Computed values

RbAl₃GeSb₂ [Ama2, No. 40], temperature: 300 by r2SCAN meta-GGA → κL along c at room temperature (r2SCAN-BTE) 0.85 W/(m·K)
Sr₃LaBi₃ [P2₁3, No. 198], temperature: 300 by r2SCAN+rVV10 → κL along c at room temperature (r2SCAN-BTE) 1.15 W/(m·K)
AgZnInTe3 [I-42d], temperature: 300 by r2SCAN meta-GGA → κL along c at room temperature (r2SCAN-BTE) 2.01 W/(m·K)
ScSbO₄ [I4₁md, No. 109], temperature: 300 by r2SCAN meta-GGA → κL along c at room temperature (r2SCAN-BTE) 22.07 W/(m·K)
GeSiN₂ [Pna2₁, No. 33], temperature: 300 by r2SCAN meta-GGA → κL along c at room temperature (r2SCAN-BTE) 63.10 W/(m·K)
CuAuGa₂Te₄ [Pc, No. 7], temperature: 300 by r2SCAN meta-GGA → κL along c at room temperature (r2SCAN-BTE) 1.33 W/(m·K)
Sn₃O₄ [P4₂/mbc, No. 135], temperature: 300 by r2SCAN meta-GGA → κL along c at room temperature (r2SCAN-BTE) 10.67 W/(m·K)
NbTeI₃ [P2/c, No. 13], temperature: 300 by r2SCAN+rVV10 → κL along c at room temperature (r2SCAN-BTE) 1.22 W/(m·K)